First-principles data

DFT-r2SCAN predicts that AlGa2MnS6 in C2/c, #15 has a Pugh's ductility index (B/G) of 2.04, a v_l of 6.09 km s⁻¹, a shear-wave speed c_s of 3.32 km s⁻¹, a mean sound velocity v_m of 3.70 km s⁻¹, a Debye characteristic temperature of 412 K and a minimum lattice thermal conductivity of 0.99 W/m·K.

DFT-r2SCAN gives VFeAl in I4mm (remark: metallic, and in good metals electrons carry most of the heat) a Pugh's ductility index (B/G) of 1.38, a v_l of 6.52 km s⁻¹, a shear-wave speed c_s of 3.96 km s⁻¹, a mean sound velocity v_m of 4.37 km s⁻¹, a Debye characteristic temperature of 556 K and a minimum lattice thermal conductivity of 1.5 W/m·K.

r2SCAN+rVV10 predicts that Sn8Te4Se3S in R-3m, #166 has a Pugh's ductility index (B/G) of 1.62, a v_l of 3.89 km s⁻¹, a shear-wave speed c_s of 2.26 km s⁻¹, a mean sound velocity v_m of 2.51 km s⁻¹, a Debye characteristic temperature of 244 K and a minimum lattice thermal conductivity of 0.50 W/m·K.

r2SCAN+U predicts that CrMg2BiO6 in Cmcm, #63 has a Pugh's ductility index (B/G) of 2.52, a v_l of 5.11 km s⁻¹, a shear-wave speed c_s of 2.60 km s⁻¹, a mean sound velocity v_m of 2.92 km s⁻¹, a Debye characteristic temperature of 367 K and a minimum lattice thermal conductivity of 1.0 W/m·K.